Simulation summary

monoclinic F8SnSr2 in No. 12 / PET-MAD-S 1.6+D3(BJ) (machine-learned potential) / conventional cell volume (Z = 2) 344.7 Å³
cubic B2N4Sr3 in No. 221 / r2SCAN meta-GGA / unit cell volume 444.7 Å³ / number of formula units Z 3
orthorhombic Er3Os in No. 62 / r2SCAN meta-GGA / volume of the conventional unit cell (16 atoms) 406.1 Å³
hexagonal InN in No. 187 / GFN1-xTB (tight binding) / cell volume (2 atoms) 30.48 Å³ / volume per atom 15.24 Å³
aragonite-type BO3Pr / r2SCAN meta-GGA / cell volume (20 atoms) 240.6 Å³
3R delafossite CuO2Y / GGA-PBEsol / unit cell volume (hexagonal axes, Z = 3) 180.6 Å³
luberoite (Pt5Se4) / rVV10 / unit cell volume (Z = 2) 359.5 Å³ / volume per atom 19.97 Å³
SnO2 in C2/m / GAM / cell volume (Z = 6) 242.3 Å³
monoclinic Ga2In2SSe2Te in No. 8 / rVV10 / unit cell volume (16 atoms) 462.1 Å³
KLaTiO4 in P4/nmm / r2SCAN meta-GGA / unit cell volume (14 atoms) 198.6 Å³ / volume per atom 14.19 Å³
cubic NiSiV in No. 216 / r2SCAN meta-GGA / volume of the conventional unit cell (Z = 4) 161.6 Å³
Cs2Li3Br5 in C2/m / r2SCAN meta-GGA / volume of the unit cell 629.1 Å³ / number of formula units Z 2
tetragonal BiCd4O4Y in No. 123 / r2SCAN meta-GGA / unit cell volume (10 atoms) 183.5 Å³ / volume per atom 18.35 Å³
orthorhombic Al6Fe in No. 63 / r2SCAN meta-GGA / unit-cell volume 410.5 Å³ / number of formula units Z 4
trigonal Ge in No. 164 / r2SCAN meta-GGA / unit-cell volume (20 atoms) 459.4 Å³
triclinic Bi3NbO36Ta12 in No. 1 / r2SCAN meta-GGA / volume of the unit cell 665.1 Å³ / number of formula units Z 1 / volume per atom 12.79 Å³